DFT results

compound & space group & method & result \\
\hline
tetragonal ordered Zr$_{0.75}$Hf$_{0.25}$O$_{2}$ & I$\bar{4}$2m, No. 121 & DFT-PBEsol & cell volume 529.2 Å³; number of atoms in the cell 48 \\
tetragonal TaCuAg & P4/nmm, No. 129 & PET-OMat-S (machine-learned potential) & cell volume (Z = 2) 95.93 Å³ \\